r2SCAN predicts that Sc6MgBi2 [P-62m] has a N(EF) of 0.82 per eV per atom.